DFT results

| Formula | Space group | System | Functional | Remark | Magnetization M [μB per atom] |
|---|---|---|---|---|---|
| AgFe2Cl6 | C2 | - | r2SCAN+U+rVV10 | - | 0.1 |
| Sr2Bi2Te5 | P-3m1 | - | r2SCAN+rVV10 | - | 0.0 |
| triclinic CaBi2O4 | #1 | - | r2SCAN | - | 0.0 |
| orthorhombic Ni5Ga | #65 | - | r2SCAN | - | 0.4 |
| tetragonal HfNi6Ga | #123 | - | r2SCAN | - | 0.1 |
| monoclinic BaIn2BiSb | #6 | - | r2SCAN+rVV10 | - | 0.0 |
| trigonal BiCoRuO6 | #149 | - | r2SCAN+U | - | 0.2 |
| karelianite (V2O3) | - | - | SCAN+rVV10 | - | 0.8 |
| La2CuFeO6 | R-3 | - | r2SCAN+U | - | 0.3 |
| orthorhombic Mg3ReN4 | #31 | - | r2SCAN | - | 0.1 |
| calcite-type FeBO3 | R-3c | +2% uniaxial strain along [0001] | PBEsol | - | 0.0 |
| orthorhombic Fe2ZrO5 | #63 | - | r2SCAN+U | - | 0.0 |
| rhombohedral SnIr2O6 | #166 | - | r2SCAN+rVV10 | the magnetic order is undecided | 0.1 |
| monoclinic Sc6SiS5 | #12 | - | r2SCAN | - | 0.0 |
| AgAlS2 | P-4m2 | - | r2SCAN | - | 0.0 |
| La2IrO6 | P21/c | - | r2SCAN | - | 0.0 |
| zircon-type CeVO4 | - | - | MS2 | - | 0.2 |
| tetragonal Zr3Al2 | #136 | - | r2SCAN | - | 0.0 |
| monoclinic Na2VO2F | #12 | - | r2SCAN+U | the magnetic order is undecided | 0.0 |
| PtAgBi2 | P-3m1 | - | r2SCAN+rVV10 | - | 0.0 |
| monoclinic LiCr5Si8O24 | #5 | - | r2SCAN+U+rVV10 | the magnetic order is undecided | 0.4 |
| Nb2WO3 | P4/mmm | - | r2SCAN | - | 0.0 |
| tetragonal CeVAsO | #129 | - | r2SCAN | - | 0.0 |
| orthorhombic Cu2MgSiS4 | #31 | - | HSEsol | - | 0.0 |